Q: What does DFT-r2SCAN give for a neutral Pt vacancy in ScPdPtGa (space group F-43m) (Pt-rich)?
A: The unrelaxed formation energy is 1.85 eV.

Q: What does DFT-r2SCAN give for a neutral V_Cu center in CuIr₂O₆ (space group P4₂/mnm) (at the Cu-rich extreme)?
A: The unrelaxed formation energy is 3.39 eV and the change of net moment is 1.4 μB.

Task: estimate the DFT-r2SCAN result for a neutral V_Sc center in In₄Rh₂Sc₅ (space group Pbam) (lattice site 2a (0 0 0), μ_Sc at the Sc-rich limit).
Answer: unrelaxed formation energy 1.82 eV and change of net moment 0.0 μB

Task: estimate the DFT-r2SCAN result for a neutral V_Nb center in Nb₂O₁₃Se₄ (space group Pc) (lattice site 2a (0.35 0.49 0.89), μ_Nb at the Nb-rich limit).
Answer: unrelaxed formation energy 18.84 eV and change of net moment 1 μB

Task: estimate the r²SCAN+rVV10 result for a neutral In vacancy in CuAu-ordered InAlAs2 (space group P-4m2) (In-rich).
Answer: unrelaxed formation energy 4.30 eV

Q: What does DFT-r2SCAN give for a neutral V vacancy in V5Si (space group Cmmm) (site 2a at 0 0 0, V-rich)?
A: The unrelaxed formation energy is 2.27 eV and the change of net moment is 1.2 μB.

Q: What does DFT-r2SCAN give for a neutral N vacancy in Zr3TiN4 (space group R-3m) (site 6c at 0 0 0.13, N-rich)?
A: The unrelaxed formation energy is 3.51 eV and the change of net moment is 0.0 μB.

Task: estimate the DFT-r2SCAN result for a neutral V_La center in X1-La₂O₅Si (Wyckoff position 4e at (0.01, 0.12, 0.23), La-rich limit).
Answer: unrelaxed formation energy 15.49 eV and change of net moment 1 μB

Q: What does DFT-r2SCAN give for a neutral V_Al center in AgAl₄Ba₂Ga₃ (space group P4̄m2) (1d site (0, 0, 0.5), under Al-rich conditions)?
A: The unrelaxed formation energy is 1.10 eV and the change of net moment is 0.0 μB.

Task: estimate the DFT-r2SCAN result for a neutral Vac_V center in B-O₅V₂ (space group C2/c) (at the V-rich extreme).
Answer: unrelaxed formation energy 16.11 eV and change of net moment 1 μB

Task: estimate the DFT-r2SCAN result for a neutral V_N center in Mg₃N₄SiSr (space group I4₁/a) (Wyckoff position 16f (0.08, 0.07, 0.69), in the N-rich limit).
Answer: unrelaxed formation energy 4.81 eV and change of net moment 1 μB

Task: estimate the DFT-r2SCAN result for a neutral Co vacancy in LaCo5P3 (space group Cmcm) (site 4a at 0 0 0, Co-rich).
Answer: unrelaxed formation energy 0.94 eV and change of net moment -2.8 μB

Q: What does DFT-r2SCAN give for a neutral V_Y center in PdY₂ (space group Pnma) (Wyckoff 4c, x = 0.01, y = 0.25, z = 0.17, yttrium-rich)?
A: The unrelaxed formation energy is 2.51 eV and the change of net moment is 0.0 μB.